Crystal & Space group & Functional & Remark & Result \\
\hline
Co4ZnGa11 & P2/m & r2SCAN+rVV10 & - & magnetic moment 0.00 μB/formula unit \\
MgTi11O20 & Cm, #8 & r2SCAN+U & - & magnetic moment 0.00 μB/formula unit \\
TlSc4Se3 & P63/mmc, #194 & r2SCAN+rVV10 & - & net magnetic moment 0.00 μB/formula unit \\
Cs3KHBr5 & P4mm & r2SCAN+rVV10 & - & net magnetic moment 0.00 μB/formula unit \\
CuCd2BSe4 & I-4, #82 & r2SCAN+rVV10 & - & magnetic moment 0.00 μB/formula unit \\
Ti2NbPd & P4/mmm & DFT-r2SCAN & - & magnetic moment per formula unit 0.00 μB \\
NiPtSe2Br2 & P-3m1, #164 & r2SCAN+rVV10 & the magnetic order is undecided & total magnetic moment 2.00 μB/formula unit \\
Bi3SCl7 & P3m1, #156 & r2SCAN+D4 & - & net magnetic moment 0.00 μB/formula unit \\
CdBeO2 & Pna21, #33 & r2SCAN+rVV10 & - & total spin moment 0.00 μB per formula unit \\
PtSn2 & Pnnm, #58 & DFT-r2SCAN & - & magnetic moment per formula unit 0.00 μB \\
MgIrAs2Se6 & Pca21, #29 & r2SCAN+rVV10 & - & net moment per formula unit 0.00 μB \\
Ca2PtGe3 & P6/mmm, #191 & DFT-r2SCAN & - & magnetic moment 0.00 μB/formula unit \\
TiAg & Pm-3m & MS2 & another spin order may be lower & net moment per formula unit 1.10 μB \\
Mn(HSO4)2·H2O & P21/c, #14 & r2SCAN+U+rVV10 & - & total magnetic moment 0.00 μB per formula unit \\
Ti3Fe2Ni & P4/mmm, #123 & DFT-r2SCAN & - & net magnetic moment 0.97 μB per formula unit \\
Mn3Ge & P63/mmc, #194 & DFT-r2SCAN & - & total magnetic moment 10.45 μB/formula unit \\
Al15TiW8O48 & P312, #149 & DFT-r2SCAN & - & magnetic moment 1.00 μB per formula unit \\
LiAu3Ti2O6 & C2/m, #12 & DFT-r2SCAN & - & total spin moment 0.00 μB/formula unit \\
Sc2GeS4 & P21/m, #11 & r2SCAN+rVV10 & - & magnetic moment 0.00 μB/formula unit \\
Sc6Mg2O & Fm-3m, #225 & r2SCAN+rVV10 & the magnetic order is undecided & magnetic moment 1.08 μB per formula unit \\
Pt8ReO4(PO4)(SO4)6 & P2, #3 & DFT-r2SCAN & - & magnetic moment 0.00 μB/formula unit \\
Li4NpO5 & I4/m, #87 & DFT-HSE06 & - & magnetic moment 0.00 μB/formula unit \\
Ca2Ni6In & I41/amd & DFT-r2SCAN & - & total spin moment per formula unit 1.00 μB \\
NdNb2Al4 & I4/mmm, #139 & DFT-HSE06 & another spin order may be lower & magnetic moment 3.53 μB per formula unit \\
Fe4Pd4Ni & I4/mmm, #139 & DFT-PBEsol & another spin order may be lower & net magnetic moment 13.47 μB/formula unit \\
Hf2CrMn & Fm-3m, #225 & SCAN & another spin order may be lower & magnetic moment 2.77 μB/formula unit \\
CeRu2As2 & I4/mmm, #139 & DFT (LDA) & - & magnetic moment 0.37 μB/formula unit \\
CoAl6Si2 & P-62m & DFT-r2SCAN & - & total spin moment 0.00 μB/formula unit \\
UCuPO & P4/nmm & mBEEF & other calculations of this phase find no net moment & total magnetic moment per formula unit 2.00 μB \\
Sr2RuBiO6 & Fm-3m & DFT-HSE06 & another spin order may be lower & total spin moment 3.0 μB/formula unit \\
Cu6Au5Si & Immm, #71 & DFT-r2SCAN & - & total magnetic moment per formula unit 0.00 μB \\
Ba3Ga4O9 & P-1, #2 & r2SCAN+rVV10 & - & magnetic moment 0.00 μB/formula unit \\